Computed values

formula  space group  functional  result
NiAs-type barium oxide  P6_3/mmc  r2SCAN+SOC  unit-cell volume 82.14 Å³; number of atoms in the cell 4
ordered Na0.5Li0.5HgCl3  Pmc2_1  r2SCAN+rVV10  unit-cell volume (20 atoms) 480.2 Å³
full-Heusler TiRu2Al  -  optB88-vdW  unit-cell volume 224.9 Å³; number of atoms in the cell 16
LiYS2  I4_1/amd  PET-OMat-S (machine-learned potential)  unit-cell volume (16 atoms) 329.5 Å³
Hf2Ti2C  P-3m1  r²SCAN  unit-cell volume 85.31 Å³; number of formula units Z 1
CuTaRuCo5  Pmm2  PBEsol  unit-cell volume 93.53 Å³; number of formula units Z 1
ZrTa2Ti3Ge2Si  Amm2  MACE-MPA-0 (machine-learned potential)  unit-cell volume 298.6 Å³; number of formula units Z 2; volume per atom 16.59 Å³
WVO4  P2/c  PBE  unit-cell volume (12 atoms) 132.1 Å³; volume per atom 11.01 Å³